stibnite (diantimony trisulfide), (001) in-plane biaxial strain of +4.5% by r²SCAN+D3(BJ) => distance from Sb to its farthest first-shell neighbor 2.884 angstrom, lattice strain Δd/d0 of the (001) planes -3.279 %